First-principles data

The 193Ir Mössbauer spectrum of Ti₃CrIr₁₂ (#123) was studied in r²SCAN, where its average Mössbauer isomer shift (IS) referenced to iridium metal equals 0.71 mm/s.

The 193Ir Mössbauer spectrum of Np₂Rh₃Ir₃ (#47) was studied in r²SCAN, where its average Mössbauer isomer shift (IS) referenced to iridium metal equals 0.86 mm/s.